compound; space group; functional; cell volume V [Å³]; number of atoms in the cell
D022 niobium trialuminide; I4/mmm; GGA-PBE; 128.2; 8